First-principles data

formula	symmetry	functional	energy above the convex hull [meV/atom]	cohesive energy (E_coh) [eV atom⁻¹]	electronic DOS g(EF) [per eV per atom]	Sommerfeld parameter γ from the bare DOS at EF [mJ/(mol K²)]	theoretical density [g cm⁻³]	ΔHf (incl. SOC) [eV atom⁻¹]
MnSiTe3	R-3	r²SCAN+rVV10	0.0	3.45	0.37	4.40	5.50	-0.288